DFT results

K3GeTe3 [C2/m]; r2SCAN; formation energy: -0.97 eV per atom
rhombohedral Ru3CaO12 [#161]; r2SCAN; Ru quadrupolar coupling magnitude: 90.5 MHz; highest ν_NQR(Ru): 25.6 MHz